First-principles data

crystal	symmetry	method	result
cubic AuNiNb₆	Pm3̄, cubic	DFT (r2SCAN)	volume of the unit cell (Z = 1) 136.4 Å³
tetragonal Mg₄KSb₃	P4/mmm, tetragonal	DFT (LDA)	volume of the unit cell 227.1 Å³; number of atoms in the cell 8
rhombohedral InZnCu₅Zr₃	R3m, rhombohedral	DFT (r2SCAN)	volume of the unit cell (hexagonal axes) 477.9 Å³; number of atoms in the cell 30
rhombohedral Sb₃Se₄	R3̄m, rhombohedral	rev-vdW-DF2	volume of the unit cell (hexagonal axes) 569.3 Å³; number of formula units Z 3
tetragonal Pd₂Ti₃Hf	P4mm, tetragonal	r2SCAN+SOC	volume of the unit cell 100.6 Å³; number of formula units Z 1
trigonal Zn₃HgMg₂S₆	P3m1, trigonal	SevenNet-l3i5 (machine-learned potential)	volume of the unit cell 267.0 Å³; number of atoms in the cell 12; volume per atom 22.25 Å³
AgSn2Se3S	R-3m	r2SCAN+rVV10	volume of the unit cell (hexagonal axes) 1063 Å³; number of atoms in the cell 42
rhombohedral Hg₄SSe₂Te	R3m, rhombohedral	r2SCAN+SOC	volume of the unit cell (hexagonal axes) 713.7 Å³; number of atoms in the cell 24